Computed values

r2SCAN gives Au7InGe2 [I4/mmm] a mean net atomic charge of Au from Bader analysis of -0.29 e, a mean net atomic charge of In from Bader analysis of 0.93 e and a mean net atomic charge of Ge from Bader analysis of 0.56 e.
r2SCAN+rVV10 gives C3H9Cl3N2Si [P2_1/c] a mean net atomic charge of N from Bader analysis of -1.01 e, a mean net atomic charge of H from Bader analysis of 0.03 e, a mean net atomic charge of Si from Bader analysis of 3.06 e, a mean net atomic charge of C from Bader analysis of 0.33 e and a mean net atomic charge of Cl from Bader analysis of -0.77 e.
r2SCAN+rVV10 gives C8H20NiO4P2S4 [P2_1/c] a mean net atomic charge of Ni from Bader analysis of 0.60 e, a mean net atomic charge of H from Bader analysis of 0.04 e, a mean net atomic charge of C from Bader analysis of 0.21 e, a mean net atomic charge of P from Bader analysis of 2.83 e, a mean net atomic charge of O from Bader analysis of -1.36 e and a mean net atomic charge of S from Bader analysis of -0.81 e.
r2SCAN+U gives CeU2O7 [C2/m] a mean net atomic charge of Ce from Bader analysis of 2.42 e, a mean net atomic charge of U from Bader analysis of 2.90 e and a mean net atomic charge of O from Bader analysis of -1.18 e.
r2SCAN gives Ba6Sr2Pd [Fm-3m] a mean net atomic charge of Ba from Bader analysis of 0.58 e, a mean net atomic charge of Sr from Bader analysis of -0.81 e and a mean net atomic charge of Pd from Bader analysis of -1.87 e.
r2SCAN gives PtAl6Si2 [P-62m] a mean net atomic charge of Pt from Bader analysis of -4.57 e, a mean net atomic charge of Al from Bader analysis of 1.62 e and a mean net atomic charge of Si from Bader analysis of -2.57 e.
r2SCAN+rVV10 gives KLiTe2 [Pnma] a mean net atomic charge of K from Bader analysis of 0.79 e, a mean net atomic charge of Li from Bader analysis of 0.89 e and a mean net atomic charge of Te from Bader analysis of -0.84 e.
r2SCAN+rVV10 gives Ba4AlP4 [P4_2/nmc] a mean net atomic charge of Ba from Bader analysis of 1.33 e, a mean net atomic charge of Al from Bader analysis of 2.05 e and a mean net atomic charge of P from Bader analysis of -1.85 e.
r2SCAN+rVV10 predicts that AgInHfTe3 [Cmcm] has a mean net atomic charge of Ag from Bader analysis of 0.00 e, a mean net atomic charge of In from Bader analysis of 0.59 e, a mean net atomic charge of Hf from Bader analysis of 1.83 e and a mean net atomic charge of Te from Bader analysis of -0.80 e.
r2SCAN predicts that Ho2Co12P7 [P-6] has a mean net atomic charge of Ho from Bader analysis of 1.63 e, a mean net atomic charge of Co from Bader analysis of 0.12 e and a mean net atomic charge of P from Bader analysis of -0.67 e.
r2SCAN gives KNaNdTaO5 [P4/nmm] a mean net atomic charge of K from Bader analysis of 0.85 e, a mean net atomic charge of Na from Bader analysis of 0.87 e, a mean net atomic charge of Nd from Bader analysis of 2.25 e, a mean net atomic charge of Ta from Bader analysis of 2.83 e and a mean net atomic charge of O from Bader analysis of -1.36 e.
r2SCAN+rVV10 predicts that Ba2AsAt [R-3m] has a mean net atomic charge of Ba from Bader analysis of 1.34 e, a mean net atomic charge of As from Bader analysis of -1.88 e and a mean net atomic charge of At from Bader analysis of -0.80 e.
r2SCAN gives Hf4FeAl [P4/mcc] a mean net atomic charge of Hf from Bader analysis of 0.87 e, a mean net atomic charge of Fe from Bader analysis of -2.20 e and a mean net atomic charge of Al from Bader analysis of -1.27 e.
r2SCAN gives CaLa2Rh2 [P4/mbm] a mean net atomic charge of Ca from Bader analysis of 1.00 e, a mean net atomic charge of La from Bader analysis of 1.21 e and a mean net atomic charge of Rh from Bader analysis of -1.71 e.
r2SCAN gives Ca3Cu4Sn4 [C2/m] a mean net atomic charge of Ca from Bader analysis of 1.41 e, a mean net atomic charge of Cu from Bader analysis of -0.47 e and a mean net atomic charge of Sn from Bader analysis of -0.59 e.
r2SCAN+U+rVV10 predicts that Ag2CoI4 [I-42m] has a mean net atomic charge of Ag from Bader analysis of 0.33 e, a mean net atomic charge of Co from Bader analysis of 0.88 e and a mean net atomic charge of I from Bader analysis of -0.39 e.